Computed values

Within r2SCAN meta-GGA, Cu₂CdGeSeS₃ (space group Cm, monoclinic) is found to have a phonon entropy at 50 K of 37.6 J/(mol K), a phonon entropy at 100 K of 99.2 J/(mol K), a phonon entropy at 200 K of 199.2 J/(mol K), a phonon entropy at 298 K of 269.6 J/(mol K), a phonon entropy at 600 K of 403.2 J/(mol K) and a phonon entropy at 1000 K of 504.0 J/(mol K).
ZnSc₂GeO₆ (space group R3, rhombohedral) was studied in r2SCAN meta-GGA, where its phonon entropy at 50 K equals 8 J/(mol K), its phonon entropy at 100 K equals 36 J/(mol K), its phonon entropy at 200 K equals 108 J/(mol K), its phonon entropy at 298 K equals 175 J/(mol K), its phonon entropy at 600 K equals 323 J/(mol K) and its phonon entropy at 1000 K equals 445 J/(mol K).
Within r2SCAN meta-GGA, KCa(NH₂)₃ (space group P2₁/c, monoclinic) is found to have a phonon entropy at 50 K of 20 J/(mol K), a phonon entropy at 100 K of 57 J/(mol K), a phonon entropy at 200 K of 131 J/(mol K), a phonon entropy at 298 K of 191 J/(mol K), a phonon entropy at 600 K of 319 J/(mol K) and a phonon entropy at 1000 K of 426 J/(mol K).
Within r2SCAN meta-GGA, double perovskite LiBa₂ReO₆ is found to have a phonon entropy at 50 K of 23 J/(mol K), a phonon entropy at 100 K of 73 J/(mol K), a phonon entropy at 200 K of 165 J/(mol K), a phonon entropy at 298 K of 238 J/(mol K), a phonon entropy at 600 K of 392 J/(mol K) and a phonon entropy at 1000 K of 514 J/(mol K).
Within r2SCAN meta-GGA, SrCu(SO₄)₂ (space group P-1, triclinic) is found to have a phonon entropy at 50 K of 20 J/(mol K), a phonon entropy at 100 K of 70 J/(mol K), a phonon entropy at 200 K of 158 J/(mol K), a phonon entropy at 298 K of 229 J/(mol K), a phonon entropy at 600 K of 391 J/(mol K) and a phonon entropy at 1000 K of 529 J/(mol K).
Within r2SCAN meta-GGA, Ca₂MgNpN₄ (space group I4/mmm, tetragonal) is found to have a phonon entropy at 50 K of 8.0 J/(mol K), a phonon entropy at 100 K of 35.2 J/(mol K), a phonon entropy at 200 K of 101.6 J/(mol K), a phonon entropy at 298 K of 160.0 J/(mol K), a phonon entropy at 600 K of 283.2 J/(mol K) and a phonon entropy at 1000 K of 381.6 J/(mol K).
Within r²SCAN+rVV10, Ba₃InSe₄Br (space group I4/mcm, tetragonal) is found to have a phonon entropy at 50 K of 82.8 J/(mol K), a phonon entropy at 100 K of 190.8 J/(mol K), a phonon entropy at 200 K of 329.4 J/(mol K), a phonon entropy at 298 K of 414.9 J/(mol K), a phonon entropy at 600 K of 569.7 J/(mol K) and a phonon entropy at 1000 K of 684.0 J/(mol K).
arsenopyrite-type FeAsTe was studied in r2SCAN meta-GGA, where its phonon entropy at 50 K equals 4.8 J/(mol K), its phonon entropy at 100 K equals 22.5 J/(mol K), its phonon entropy at 200 K equals 58.5 J/(mol K), its phonon entropy at 298 K equals 84.6 J/(mol K), its phonon entropy at 600 K equals 134.4 J/(mol K) and its phonon entropy at 1000 K equals 172.2 J/(mol K).